First-principles data

PBEsol predicts that BaP3 [C2/m] has a unit-cell volume (16 atoms) of 380.9 Å³ and a volume per atom of 23.80 Å³. PBEsol gives AgSrAs [P-6m2] a unit-cell volume of 73.53 Å³, a number of formula units Z of 1 and a volume per atom of 24.51 Å³.